{"compound": "Y₂Hf₅Ir₃", "space_group": "Cmc2₁, no. 36", "method": "r²SCAN", "electronic DOS at the Fermi energy [per eV per atom]": 0.80}